formula & space group & system & theory & remark & result & experiment \\
\hline
Hf2VAu & P4/mmm & - & RPA@r2SCAN & - & E_f -0.2 eV per atom & - \\
MgBeS2 & I-42d & Be vacancy & r2SCAN with HSE06 band edges & further charges may be stable & emission linewidth at 300 K for electron capture by the -1 charge state 0.43 eV & - \\
I4/m Ba2CaWO6(101) on R-3m Sb2Te3(0001) & - & - & r2SCAN+rVV10 with HSE06 band edges & - & valence band step from the substrate to the film -0.151 eV; conduction band step from the substrate to the film 3.88 eV & - \\
LiZnPO4·H2O & Pna21 & (010)-oriented surface, outermost layer LiO2H, subsurface Zn & DFT (r2SCAN) & - & E_SS − E_V (filled surface states) 0.51 eV; isotropic surface stress f (tensile positive) 0.8 N/m & - \\
CdSnAs2 (101) [I-42d]/ZnSnSb2 (101) [I-42d] junction & - & - & r2SCAN+rVV10 with HSE06 band edges & not checked against measurements & valence band step from the substrate to the film -0.48 eV; conduction band step from the substrate to the film -0.65 eV & - \\
InSnSb & P3m1 & - & DFT (r2SCAN) & - & electron-phonon interaction constant λ_el-ph 0.65; share of the total EPC constant due to the three lowest-frequency phonon branches 47 %; T_c 1.8 K; superconducting critical temperature T_c (anisotropic calculation) 1.8 K; superconducting transition temperature from the McMillan formula 2.0 K; Tc (Allen-Dynes) 2.0 K & InSnSb (A5, I41/amd): superconducting temperature = 2.5 K \\
SrMg2Zn6 & Immm & - & DFT (r2SCAN) & - & calculated electronic band gap 0.0 eV & - \\
Mg3(PO4)2·8H2O & C2/c & - & r2SCAN+rVV10 & - & energy above hull (E_hull) 0.0 meV/atom; atomisation energy per atom 4.31 eV per atom; crystallographic density D_x 2.22 g/cm3 & density = 2.17 g/cm³ (bobierrite, calculated from X-ray cell) \\
Ru5Pt & Amm2 & - & DFT (r2SCAN) & - & Im ε_inter at ħω = 0.5 eV 184; Im ε_inter at ħω = 0.75 eV 117; Im ε_inter at ħω = 1 eV 66; Im ε_inter at ħω = 1.25 eV 57; Im ε_inter at ħω = 1.5 eV 53; Im ε_inter at ħω = 2 eV 49 & - \\
wurtzite ZnO & - & nitrogen dopant on an oxygen site next to an oxygen-site vacancy & hybrid DFT (HSE06) & - & metastable (0/+) thermodynamic transition level above the valence band edge 2.32 eV; metastable donor ionization energy (0/+) 0.21 eV; metastable acceptor ionization energy (-/0) 1.92 eV; metastable (-/0) thermodynamic transition level below the conduction band edge 0.61 eV & - \\
NiAs-type CoS & P63/mmc & - & DFT (r2SCAN) & - & magnitude of e²qQ/h at the S site 3.52 MHz; maximum sulfur nuclear quadrupole resonance (NQR) frequency 1.89 MHz & - \\
C12H4O2S5 & P-1 & - & r2SCAN+rVV10 & - & electron effective mass m_e* at 23° to [011] 1.9 m₀; effective electron mass at 21° to the a* axis 2.9 m₀; electron effective mass m_e* at 10° to [11−1] 5.4 m₀ & - \\